Calculated properties

| Compound | Symmetry | Method | Result |
|---|---|---|---|
| Co2ScO2(BO3) | Pbam | r2SCAN meta-GGA | cell volume V 362.5 Å³; number of formula units Z 4 |
| orthorhombic CrMnRu4 | Amm2 | r2SCAN meta-GGA | unit-cell volume (12 atoms) 160.3 Å³ |